First-principles data

| Crystal | Symmetry | Method | Phonon energy below which half of the resistivity at 77 K lies [meV] |
|---|---|---|---|
| SmNiSi2 | Cmcm | DFT (r2SCAN) | 15 |
| MoPt2-type WPt<sub>2</sub> | - | PBEsol + spin-orbit coupling | 15 |
| Zr<sub>3</sub>C<sub>2</sub>O | C2/m | DFT (r2SCAN) | 22 |
| Cu3AsS4 | P-43m | DFT (r2SCAN) | 12 |